{"compound": "MgNb4O10", "space_group": "No. 1", "method": "Boltzmann equation in r2SCAN", "wave-like tunneling fraction of the lattice thermal conductivity at room temperature from the Boltzmann transport equation with r2SCAN [%]": 6.61, "ratio of largest to smallest principal lattice thermal conductivity at room temperature from the phonon Boltzmann equation at the r²SCAN level": 1.45, "lowest principal lattice thermal conductivity at room temperature from the phonon Boltzmann equation with r2SCAN force constants [W/m·K]": 5.11, "mean relative spectral width of the phonon modes at room temperature from Boltzmann transport theory at the r²SCAN level [%]": 1.68, "orientation-averaged phonon thermal conductivity at room temperature from r²SCAN Boltzmann transport calculations [W/m·K]": 6.05}
{"compound": "ferroelectric LiNbO3", "space_group": "R3c", "method": "Boltzmann equation in r2SCAN", "wave-like tunneling fraction of the lattice thermal conductivity at room temperature from the Boltzmann transport equation with r2SCAN [%]": 10.31, "κL,max/κL,min (r2SCAN, 300 K)": 1.36, "lattice thermal conductivity along the least conductive direction at room temperature (r2SCAN) [W/m·K]": 4.08, "mode-averaged phonon linewidth normalized by frequency at room temperature with the r2SCAN meta-GGA [%]": 3.0, "orientation-averaged phonon thermal conductivity at room temperature from r²SCAN Boltzmann transport calculations [W/m·K]": 4.56, "measured": "thermal conductivity 4.18 W/(m K)"}
{"compound": "CuBS2", "space_group": "I-42d", "method": "Boltzmann equation in r2SCAN", "wave-like tunneling fraction of the lattice thermal conductivity at room temperature from the Boltzmann transport equation with r2SCAN [%]": 1.93, "ratio of largest to smallest principal lattice thermal conductivity at room temperature from the phonon Boltzmann equation at the r²SCAN level": 1.16, "lowest principal lattice thermal conductivity at room temperature from the phonon Boltzmann equation with r2SCAN force constants [W/m·K]": 10.99, "mean relative spectral width of the phonon modes at room temperature from Boltzmann transport theory at the r²SCAN level [%]": 1.60, "orientation-averaged phonon thermal conductivity at room temperature from r²SCAN Boltzmann transport calculations [W/m·K]": 11.60}
{"compound": "SbS2", "space_group": "No. 12", "method": "Boltzmann equation in r2SCAN+rVV10", "wave-like tunneling fraction of the lattice thermal conductivity at room temperature from the Boltzmann transport equation with r2SCAN [%]": 16.26, "mean relative spectral width of the phonon modes at room temperature from Boltzmann transport theory at the r²SCAN level [%]": 6.67, "orientation-averaged phonon thermal conductivity at room temperature from r²SCAN Boltzmann transport calculations [W/m·K]": 1.78}
{"compound": "Si2Te", "space_group": "No. 63", "method": "Boltzmann equation in r2SCAN+D4", "wave-like tunneling fraction of the lattice thermal conductivity at room temperature from the Boltzmann transport equation with r2SCAN [%]": 0.34, "mean fractional phonon linewidth ⟨Γ/ω⟩ at room temperature from vdW-corrected r²SCAN [%]": 0.8}
{"compound": "Sr6Y2Al4O15", "space_group": "C2", "method": "Boltzmann equation in r2SCAN", "wave-like tunneling fraction of the lattice thermal conductivity at room temperature from the Boltzmann transport equation with r2SCAN [%]": 56.18, "ratio of largest to smallest principal lattice thermal conductivity at room temperature from the phonon Boltzmann equation at the r²SCAN level": 1.20, "lowest principal lattice thermal conductivity at room temperature from the phonon Boltzmann equation with r2SCAN force constants [W/m·K]": 1.07, "mean relative spectral width of the phonon modes at room temperature from Boltzmann transport theory at the r²SCAN level [%]": 6.53, "r2SCAN direction-averaged lattice thermal conductivity κL at room temperature [W/m·K]": 1.14}
{"compound": "HgCd2O3", "space_group": "No. 166", "method": "Boltzmann equation in r2SCAN", "wave-like tunneling fraction of the lattice thermal conductivity at room temperature from the Boltzmann transport equation with r2SCAN [%]": 4.97, "κL,max/κL,min (r2SCAN, 300 K)": 1.36, "lattice thermal conductivity along the least conductive direction at room temperature (r2SCAN) [W/m·K]": 5.12, "mode-averaged phonon linewidth normalized by frequency at room temperature with the r2SCAN meta-GGA [%]": 4.4, "orientation-averaged phonon thermal conductivity at room temperature from r²SCAN Boltzmann transport calculations [W/m·K]": 5.74}
{"compound": "In5SnSb3Te", "space_group": "No. 1", "method": "Boltzmann equation in r2SCAN", "wave-like tunneling fraction of the lattice thermal conductivity at room temperature from the Boltzmann transport equation with r2SCAN [%]": 2.00, "mean relative spectral width of the phonon modes at room temperature from Boltzmann transport theory at the r²SCAN level [%]": 1.30}
{"compound": "Cu2BeGeTe4", "space_group": "No. 82", "method": "Boltzmann equation in r2SCAN+rVV10", "wave-like tunneling fraction of the lattice thermal conductivity at room temperature from the Boltzmann transport equation with r2SCAN [%]": 0.47, "ratio of largest to smallest principal lattice thermal conductivity at room temperature from the phonon Boltzmann equation at the r²SCAN level": 1.09, "lowest principal lattice thermal conductivity at room temperature from the phonon Boltzmann equation with r2SCAN force constants [W/m·K]": 11.86, "mean relative spectral width of the phonon modes at room temperature from Boltzmann transport theory at the r²SCAN level [%]": 0.97, "orientation-averaged phonon thermal conductivity at room temperature from r²SCAN Boltzmann transport calculations [W/m·K]": 12.57}
{"compound": "PbSb2Te4", "space_group": "No. 166", "method": "Boltzmann equation in r2SCAN+rVV10", "wave-like tunneling fraction of the lattice thermal conductivity at room temperature from the Boltzmann transport equation with r2SCAN [%]": 18.46, "ratio of largest to smallest principal lattice thermal conductivity at room temperature from the phonon Boltzmann equation at the r²SCAN level": 2.33, "lowest principal lattice thermal conductivity at room temperature from the phonon Boltzmann equation with r2SCAN force constants [W/m·K]": 0.56, "mean relative spectral width of the phonon modes at room temperature from Boltzmann transport theory at the r²SCAN level [%]": 3.90, "orientation-averaged phonon thermal conductivity at room temperature from r²SCAN Boltzmann transport calculations [W/m·K]": 1.06}
{"compound": "MgB2C2", "space_group": "No. 60", "method": "Boltzmann equation in r2SCAN", "wave-like tunneling fraction of the lattice thermal conductivity at room temperature from the Boltzmann transport equation with r2SCAN [%]": 2.08, "ratio of largest to smallest principal lattice thermal conductivity at room temperature from the phonon Boltzmann equation at the r²SCAN level": 5.15, "lowest principal lattice thermal conductivity at room temperature from the phonon Boltzmann equation with r2SCAN force constants [W/m·K]": 9.55, "mean relative spectral width of the phonon modes at room temperature from Boltzmann transport theory at the r²SCAN level [%]": 0.85, "r2SCAN direction-averaged lattice thermal conductivity κL at room temperature [W/m·K]": 34.4}
{"compound": "In4GeS4", "space_group": "Pa-3", "method": "Boltzmann equation in r2SCAN", "wave-like tunneling fraction of the lattice thermal conductivity at room temperature from the Boltzmann transport equation with r2SCAN [%]": 4.68, "ratio of largest to smallest principal lattice thermal conductivity at room temperature from the phonon Boltzmann equation at the r²SCAN level": 1.00, "lowest principal lattice thermal conductivity at room temperature from the phonon Boltzmann equation with r2SCAN force constants [W/m·K]": 4.22, "mean relative spectral width of the phonon modes at room temperature from Boltzmann transport theory at the r²SCAN level [%]": 1.08, "r2SCAN direction-averaged lattice thermal conductivity κL at room temperature [W/m·K]": 4.22}